Task: estimate the r2SCAN+rVV10 result for Ba$_{2}$TeS in R-3m, rhombohedral.
Answer: volume of the conventional unit cell (hexagonal axes) 450.6 Å³ and number of formula units Z 3